{"compound": "Zn4STe3", "space_group": "Pmm2", "method": "r²SCAN+D3(BJ)-ATM", "calculated energy gap [eV]": 1.45}
{"compound": "LuGaO3", "space_group": "P63cm, hexagonal", "method": "r²SCAN", "electronic part of the relative permittivity (ε_el)": 3.97, "wavenumber of the lowest optical phonon at the Γ point [cm⁻¹]": 76, "maximum phonon frequency ω_max at Γ (with NAC) [cm⁻¹]": 715}
{"compound": "AgAlTeSe", "space_group": "Cc, monoclinic", "method": "r²SCAN+rVV10", "per-axis rms displacement of Ag atoms from equilibrium at 0 K [Å]": 0.054, "per-axis rms displacement of Al atoms from equilibrium at 0 K [Å]": 0.054, "per-axis rms displacement of Te atoms from equilibrium at 0 K [Å]": 0.042, "per-axis rms displacement of Se atoms from equilibrium at 0 K [Å]": 0.046}
{"compound": "EuCu(SeO3)2", "space_group": "C2/c", "method": "r²SCAN+U", "d_NN(Se–O) [Å]": 1.69, "d_NN(Cu–O) [Å]": 2.01, "d_NN(Eu–O) [Å]": 2.48}
{"compound": "Cu2InAlS4", "space_group": "I-42m, tetragonal", "system": "-1.5% strain applied along the [001] axis", "method": "PET-OMAD-S (machine-learned potential)", "remark": "without LO-TO splitting", "maximum zone-center phonon frequency (no LO-TO splitting) [cm⁻¹]": 443}
{"compound": "Ba2SrBiO6", "space_group": "R-3, rhombohedral", "method": "r²SCAN", "abs(C_Q) for Sr [MHz]": 27.6, "highest NQR transition frequency for Sr [MHz]": 4.59, "EFG V_zz (Bi) [×10²¹ V/m²]": 0.28, "EFG asymmetry parameter η at the Bi site": 0.00, "abs(C_Q) for Bi [MHz]": 2.84, "highest NQR transition frequency for Bi [MHz]": 0.473}
{"compound": "Rh3Hg2Sb", "space_group": "P-3m1, trigonal", "method": "HSE", "electronic density of states near the Fermi level (within about 0.2 eV) [states/eV per atom]": 0.512}
{"compound": "BaIr3Sn2", "space_group": "P6/mmm, hexagonal", "method": "r²SCAN", "ε′(633 nm)": -2.9, "optical dielectric constant (imaginary part, 633 nm)": 17}
{"compound": "La2FePt3Ge4", "space_group": "P-4m2, tetragonal", "method": "r²SCAN", "shear modulus G [GPa]": 39.0, "elastic modulus [GPa]": 106, "Poisson's ratio (μ)": 0.36, "ρ [g/cm³]": 10.4, "bulk modulus (K) [GPa]": 127, "A^U": 0.99}
{"compound": "lacunar spinel AlV4S8", "space_group": "F-43m, cubic", "method": "r²SCAN", "Al 3p contribution to N(E_F) in states per eV per Al atom": 0.013, "V 3d contribution to N(E_F) in states per eV per V atom": 0.57, "S 3p contribution to N(E_F) in states per eV per S atom": 0.052}
{"compound": "CuCdO2", "space_group": "P21/m, monoclinic", "method": "r²SCAN+U", "cell volume per atom [Å³/atom]": 12.6}
{"compound": "Zr4N5", "space_group": "C2/m, monoclinic", "system": "(001) slab, 20.4 Å thick film", "method": "r²SCAN+rVV10", "surface energy σ [J/m^2]": 1.64}
{"compound": "zircon-type yttrium arsenate", "method": "an optimally tuned hybrid (PBE-based)", "SR exact-exchange weight from optimal tuning [%]": 30.1, "quadratic spread of the Wannier function used to tune the functional [Å²]": 1.79}
{"compound": "Si0.58Mg0.42Ox glass", "method": "r²SCAN+rVV10", "remark": "a learned potential made the glass", "mass density [g/cm³]": 2.690, "Young's modulus E [GPa]": 92.5, "mean cationic coordination number ⟨CN⟩": 4.34, "mean bond length [Å]": 1.812, "formation energy per atom [eV/atom]": -2.98}
{"compound": "K2GaAlO4", "space_group": "P2/m, monoclinic", "method": "r²SCAN", "remark": "doubtful", "hole eff. mass (directional harmonic avg.) [mₑ]": 1.411}
{"compound": "CaVF6", "space_group": "P-1, triclinic", "method": "r²SCAN+U", "phonon contribution to the Helmholtz free energy (T = 50 K) [meV/atom]": 52, "phonon contribution to the Helmholtz free energy (T = 100 K) [meV/atom]": 49, "phonon contribution to the Helmholtz free energy (T = 200 K) [meV/atom]": 35, "phonon contribution to the Helmholtz free energy (T = 298 K) [meV/atom]": 13, "phonon contribution to the Helmholtz free energy (T = 600 K) [meV/atom]": -95, "phonon contribution to the Helmholtz free energy (T = 1000 K) [meV/atom]": -295}
{"compound": "SrSc2F8", "space_group": "C2/m, monoclinic", "system": "missing F atom, atomic position 4i: 0.39, 0, 0.22", "method": "HSE", "transition level ε(0/+) measured from the VBM [eV]": 7.31, "transition level ε(0/+) measured down from the CBM [eV]": 0.79, "transition level ε(−/0) measured from the VBM [eV]": 8.07, "transition level ε(−/0) measured down from the CBM [eV]": 0.03}
{"compound": "LaAuZn2Al", "space_group": "Imm2", "method": "r²SCAN", "occupation n_5d per La atom": 2.4, "band center ε_5d − E_F of occupied La states [eV]": -2.16, "occupation n_4f per La atom": 0.2, "band center ε_4f − E_F of occupied La states [eV]": -1.65, "occupation n_5d per Au atom": 9.6, "band center ε_5d − E_F of occupied Au states [eV]": -5.13}
{"compound": "Sr2PdLi", "space_group": "P4/mmm, tetragonal", "method": "PET-MAD-S 1.6 (machine-learned potential)", "Hill shear modulus [GPa]": 11.94, "E_VRH [GPa]": 30.55, "second-order elastic constant C11 [GPa]": 50.52, "second-order elastic constant C12 [GPa]": 14.45, "second-order elastic constant C13 [GPa]": 13.12, "second-order elastic constant C33 [GPa]": 31.29}
{"compound": "Ti3VIr2", "space_group": "Pmmm, orthorhombic", "method": "r²SCAN", "Ti 3d contribution to N(E_F) in states per eV per Ti atom": 0.65, "V 3d contribution to N(E_F) in states per eV per V atom": 0.74, "Ir 5d contribution to N(E_F) in states per eV per Ir atom": 0.29}
{"compound": "Sc2Ti6N", "space_group": "Fm-3m", "system": "+1.5% uniaxial strain along [001]", "method": "revTPSS", "electronic density of states near the Fermi level (within about 0.2 eV) [states/eV per atom]": 1.290}
{"compound": "BaSrBi2O6", "space_group": "P21", "method": "r²SCAN", "d_NN(Bi–O) [Å]": 2.11, "d_NN(Sr–O) [Å]": 2.53, "d_NN(Ba–O) [Å]": 2.67}
{"compound": "glassy Zr0.51Mo0.49", "method": "r²SCAN", "remark": "a learned potential made the glass; this method failed its lab check", "κ_e + κ_L at 600 K [W m-1 K-1]": 12.0}
{"compound": "Sc6CoSn2", "space_group": "P-62m, hexagonal", "method": "r²SCAN", "intraband plasma frequency [eV]": 2.84, "square root of the mean-square Fermi velocity [×10⁵ m/s]": 2.86, "ρλ [×10⁻¹⁶ Ω m²]": 20.3, "smallest intraband plasma frequency [eV]": 1.63, "maximum Drude plasma frequency [eV]": 4.35, "resistivity × MFP along the best axis [×10⁻¹⁶ Ω m²]": 9.51}